DFT results

Crystal	Symmetry	Case	Method	Remark	Result
K2CuP	Cmcm	at 300 K	r²SCAN+rVV10	-	3rd-order/2nd-order force ratio in percent for thermal displacements with classical statistics 25; percentage contribution of four-phonon processes to the scattering of heat-carrying phonons 15; percentage contribution of tunneling to thermal conductivity 8
trigonal AgNi2Te3	P-3m1, No. 164	-	HSE06 hybrid DFT	-	mean density of states in a window of roughly ±0.4 eV centred on EF 0.178 states/eV per atom
monoclinic Ba4GeBi	C2/c, No. 15	-	r2SCAN meta-GGA	-	average Bader volume per Ba atom 40.4 Å^3; average Bader volume per Ge atom 45.1 Å^3; average Bader volume per Bi atom 66.5 Å^3
tetragonal AgPtZn2	P4/mmm, No. 123	-	DFT (PBEsol)	-	lowest ω_opt(Γ) (< 0 if imaginary) -32.28 cm^-1
non-crystalline Ge0.33As0.06Te0.61	-	-	HSE06 hybrid DFT	a learned potential made the glass	computed band gap excluding tail states 1.308 eV
tetragonal ZrSiS(001)/trigonal MgI2(0001) stack	-	-	r²SCAN+rVV10	this method failed a lab check: work of separation	work of separation (WoS) 0.265 J/m²
monoclinic Bi3Al2Cs3	P2_1/m, No. 11	-	r²SCAN+rVV10	-	computed E_gap 0.83 eV
Ba3HoPu2O9	P-3m1	-	HSE06 hybrid DFT	4f levels left out	computed E_gap 1.57 eV
monoclinic CrNa2Cl4	P2_1/c, No. 14	-	r²SCAN+U	-	density of states effective mass for electrons 5.6 m0; effective conduction band density of states (300 K) 3.3e+20 per cm³; energy of the next same-spin conduction band above the lowest conduction band 0.03 eV; effective mass of holes 12 m0; hole density-of-states effective mass 8.5 m0; valence-band effective DOS at 300 K 6.2e+20 per cm³
tetragonal GaAuPdPt	P4mm, No. 99	-	r2SCAN meta-GGA	-	ΔHf -0.43 eV atom⁻¹
monoclinic In5Cu2Zr4	P2/m, No. 10	-	r2SCAN meta-GGA	-	indium 5p occupation number per atom 2.2; DOS-weighted average of E − EF over occupied In 5p states -2.79 eV
rhombohedral Al3PtNb2	R-3m, No. 166	-	r2SCAN meta-GGA	-	atomic volume 15.6 A^3/atom
double perovskite BiLaSr2O6	-	-	r2SCAN meta-GGA	-	average on-site harmonic force constant for strontium 101 N/m; average on-site harmonic force constant for lanthanum 208 N/m; average on-site harmonic force constant for bismuth 460 N/m; average on-site harmonic force constant for oxygen 135 N/m
TlMoF6	C2/m	-	r²SCAN+U	-	E_above_hull 6 meV/atom; crystallographic density Dx 5.18 g/cm3; heat of formation with spin-orbit effects included -2.519 eV atom⁻¹
alpha-quartz SiO2	P3221	C on Si's site next to a vacancy of Si	r2SCAN meta-GGA	the host may rearrange around C_Si–v_Si(-1); C_Si–v_Si(-2) has rearranged away from the named sites; the host may rearrange around C_Si–v_Si(-2); C_Si–v_Si(-2) may not be converged; C_Si–v_Si can rearrange into a lower defect	(1−/2−) thermodynamic transition level above the valence band edge 3.10 eV
Ni3AuSn2	P6/mmm	-	rSCAN	-	mean density of states in a window of roughly ±0.2 eV centred on EF 0.552 states/eV per atom